Simulation summary

We ran r2SCAN on Nb11CrO12 in I4/mmm, #139 and found that its atomic volume is 12.3 Å³/atom.